Calculated properties

Compound	Space group	Functional	G [GPa]	Young's modulus [GPa]	Poisson's ratio (μ)	Mass per unit volume [g/cm³]	Inverse volume compressibility [GPa]	Universal anisotropy factor A_U
ZrTiCr4	P-3m1	DFT-r2SCAN	53.0	139	0.31	6.65	120	0.08